Simulation summary

DFT (r2SCAN) predicts that V$_{2}$CoGe (P2$_{1}$/m, No. 11) has a magnetic moment of 0.0 μB per atom.

r2SCAN+U predicts that BaNiPuO6 (P21/c) has a magnetic moment of 0.1 μB per atom.

DFT (PBEsol) gives Mn3Sn2Se2 (R-3m) a magnetic moment of 0.7 μB per atom.

r2SCAN+rVV10 predicts that NbVSe$_{2}$ (P6$_{3}$/mmc, No. 194) has a magnetic moment of 0.0 μB per atom.